DFT results

[PBEsol] monoclinic HgCd2SSe2 in Cm: conventional cell volume (Z = 2) = 326.2 Å³
[r²SCAN] Ti9O2N4 in P-3c1: unit cell volume = 333.6 Å³, number of atoms in the cell = 30, volume per atom = 11.12 Å³